Computed values

Compound; Space group; Functional; Result
NaCuZnSiS4; I-4; r2SCAN; "cell volume V 316.8 Å³; number of atoms in the cell 16; volume per atom 19.80 Å³"
AuIn; Pnma, No. 62; HSE06; cell volume V (8 atoms) 170.3 Å³